r2SCAN gives TiV2N [No. 129] a states at the Fermi level of 0.62 per eV per atom.

r2SCAN predicts that Li4AgAl [No. 71] has a states at the Fermi level of 0.28 per eV per atom.